First-principles data

formula & symmetry & method & result \\
\hline
CoPtCu10 & C2/m & r2SCAN & conventional cell volume (24 atoms) 284.9 Å³ \\
La2AgCuSi2 & P-6m2 & HSE06 & conventional cell volume (6 atoms) 135.8 Å³ \\
4H-germanium & P63/mmc & LDA & cell volume 181.9 Å³; number of atoms in the cell 8; volume per atom 22.74 Å³ \\
alpha-copper gallium oxide & - & r2SCAN & conventional cell volume (hexagonal axes, Z = 3) 131.7 Å³ \\
Sc2GaAlSe6 & R3 & PET-OMAD-S (machine-learned potential) & unit-cell volume (hexagonal axes, 30 atoms) 667.5 Å³; volume per atom 22.25 Å³ \\
Ca6Cr2N6H & R-3 & r2SCAN & unit cell volume (hexagonal axes, 45 atoms) 639.0 Å³; volume per atom 14.20 Å³ \\
YFe2CoH6 & Amm2 & LDA & cell volume 139.4 Å³; number of atoms in the cell 20 \\
Ba4Ga & I4/m & HSE06 & conventional cell volume 519.2 Å³; number of atoms in the cell 10 \\